DFT results

| Compound | Space group | Theory | Excitation energy of the lowest-lying bright excitonic state [eV] |
|---|---|---|---|
| Na2LiRhCl6 | R3 | HSE06+BSE | 2.949 |
| BaRhO₆I | #149 | HSE06+BSE | 2.407 |